Simulation summary

crystal & symmetry & theory & rms Fermi velocity [10⁵ m/s] & unscreened plasma frequency along a [eV] & Drude plasma frequency for E ∥ b [eV] & intraband plasma frequency for c-axis polarisation [eV] \\
\hline
ZrFeCo & Imma, no. 74 & DFT-r2SCAN & 3.06 & 3.38 & 3.45 & 3.64 \\
ScNi2Si2 & I4/mmm & DFT-r2SCAN & 4.51 & 4.45 & 4.45 & 6.26 \\